{"formula": "KPO2NH", "sg": "R-3, rhombohedral", "case": "absolute temperature 300 K", "xc": "r2SCAN", "lattice thermal conductivity [W/(m K)]": 0.89, "isotopically pure lattice thermal conductivity [W/(m K)]": 0.89, "lattice thermal conductivity in 100 nm grains [W/(m K)]": 0.82, "lattice thermal diffusivity [mm²/s]": 0.47, "isochoric heat capacity [MJ/(m³ K)]": 1.89}
{"formula": "MgSi0.875Ge0.125P2", "sg": "I-42d, tetragonal", "case": "random solid solution", "xc": "r2SCAN", "formation energy [eV per atom]": -0.51}
{"formula": "Mo (110) bonded to TaN (110) (rock salt type)", "xc": "r2SCAN+rVV10", "spacing [Å]": 1.99}
{"formula": "WPt5", "sg": "Cmmm", "xc": "r2SCAN", "resistivity times mean free path along worst axis [×10⁻¹⁶ Ω m²]": 16.5}
{"formula": "Sb8Se3S9", "sg": "P-1, triclinic", "case": "H_i center, optimal growth conditions for forming the defect", "xc": "r2SCAN+rVV10 with HSE06 band edges", "formation energy with Fermi level in mid gap [eV]": 0.84}
{"formula": "hexagonal Ga2S3", "case": "F_S center, 6a site (0.01, 0.67, 0.71), most favorable growth conditions for the defect", "xc": "r2SCAN with HSE06 band edges", "formation energy with Fermi level at valence band top (charge +1) [eV]": -0.64, "formation energy with Fermi level at valence band top (charge 0) [eV]": 1.46, "formation energy with Fermi level at valence band top (charge -1) [eV]": 3.11, "formation energy with Fermi level at valence band top (charge -2) [eV]": 6.26, "formation energy with Fermi level at valence band top (charge -3) [eV]": 9.33}
{"formula": "MoTe7S4O27F", "sg": "P1", "xc": "HSE06", "theoretical band gap [eV]": 2.97}
{"formula": "K2Y2ZrS6", "sg": "C2/m", "xc": "r2SCAN+rVV10", "formation energy [eV per atom]": -2.10}